Computed values

Pt3Pd [Cmmm, no. 65]
functional: GGA-PBEsol
unit-cell volume: 118.8 Å³
number of atoms in the cell: 8